Calculated properties

r2SCAN+U gives BaMn6O12 in C2/m a cell volume V (76 atoms) of 846.6 Å³. r2SCAN predicts that BeClF in P2₁2₁2₁ has a cell volume V (Z = 4) of 197.8 Å³. SOGGA gives Zr₃ON in R3̄ a cell volume V (hexagonal axes, 30 atoms) of 419.4 Å³. LDA predicts that SnMgO₂ in P4/nmm has a cell volume V (Z = 2) of 111.4 Å³.